r²SCAN gives KMgP (#129) (temperature: 300, carriers: electrons, doping: 19) an AMSET peak σS² along the most favourable axis divided by σS² along the least favourable axis at equal n-type doping and 300 K of 1.3, a maximum figure of merit zT under electron doping at room temperature using an assumed lattice thermal conductivity of 0.13, a deformation potential constant E1 for electrons of 3.3 eV, an ion-clamped dielectric constant passed to AMSET of 5.3 and a static relative permittivity supplied to AMSET of 10.1.
r2SCAN with spin–orbit coupling predicts that Ti2VPt (P42/mmc) has a m_orb(V) for M ∥ c of -0.031 μ_B and a μ_orb of V (spins ∥ a) of -0.015 μ_B.
r²SCAN predicts that Al2Ga2LaMg (#164) has a shortest Ga–Al bond length of 2.62 angstrom, a shortest Mg–Al bond length of 2.93 angstrom and a shortest La–Ga bond length of 3.29 angstrom.
r²SCAN gives CaSi2Zn2 (#139) a reflectance at 450 nm of 52 %, a reflectance at 550 nm of 51 %, a reflectance at 633 nm of 51 % and a reflectance at 650 nm of 50 %.
r²SCAN gives La2Ag4Zn3In (P-4m2) an E_form of -0.28 eV per atom.
r2SCAN+U gives Cu3F12PdRb2 (#166) a n(F 2p) per atom summed over filled states of 5.7 and an occupied F 2p band center relative to the valence band maximum of -2.89 eV.
r²SCAN predicts that Zn7Zr2 (#166) has an average atomic basin volume of zirconium from Bader analysis of 16.8 Å³ and an average atomic basin volume of zinc from Bader analysis of 15.4 Å³.
r2SCAN+U gives Ba5O12Pu2 (#2) a calculated E_gap of 2.30 eV.